Simulation summary

| Compound | Symmetry | Case | Functional | Average volume per atom [Å3/atom] |
|---|---|---|---|---|
| AuSn4InSb4 | No. 3 | -1.5% uniaxial strain along [001] | PET-OMat-S (machine-learned potential) | 27.9 |